Within r2SCANh, BaZnO2 (P3121) is found to have a static dielectric constant ε0 of 13.1.
SbPTeSe2 (Cm) was studied in HSE06+D3(BJ) (remark: doubtful: it includes the strain energy of another functional's geometry), where its E_f equals -0.02 eV/atom.
Within r2SCAN-L, GaCu2La (R-3m) is found to have a cell volume per atom of 19.5 Å^3/atom.
RuCoCrSi (F-43m) (double counting: fixed, bands: r2scan, kelvin: 600) was studied in r2SCAN+DMFT at 600 K with a fixed double counting, paramagnetic, where its energy gap from paramagnetic DMFT equals 0.0 eV, its long-lived local magnetic moment (DMFT) equals 2.38 μB and its DMFT instantaneous local magnetic moment equals 2.89 μB.
ScBiSe3 (P21/m) was studied in r2SCAN shifted to the HSE06 gap+SOC, where its computed offset of the absorption onset above the band gap equals 0.39 eV, its lowest photon energy with direct absorption coefficient α_dir ≥ 10 μm⁻¹ equals 1.84 eV, its 589 nm absorption coefficient due to k-conserving transitions equals 16 per μm and its η_max of an ideal 0.5 μm thick solar cell (direct transitions only) equals 21.1 %.
W2Sr3O9 (R-3c) was studied in r2SCAN (remark: has imaginary modes), where its optical dielectric constant equals 3.84, its index of refraction (n) equals 1.96, its Δn equals 0.004, its sub-bandgap reflectance equals 0.105, its electronic dipole polarizability equals 21.7 Å³ per formula unit and its highest polar LO phonon frequency equals 867 cm-1.
InScTe3 (Cmc21) was studied in r2SCAN+rVV10 and r2SCAN, where its stiffness matrix element C11 equals 63.4 GPa, its stiffness matrix element C12 equals 13.7 GPa, its stiffness matrix element C13 equals 19.9 GPa, its stiffness matrix element C22 equals 34.0 GPa, its stiffness matrix element C23 equals 9.2 GPa and its stiffness matrix element C33 equals 74.3 GPa.
Within HSE06, a V_Al[0] center in Al3AgSc3Ge2 (P31m) (27-atom cell) is found to have a N(E) within ~0.4 eV of EF of 0.374 states/eV per atom.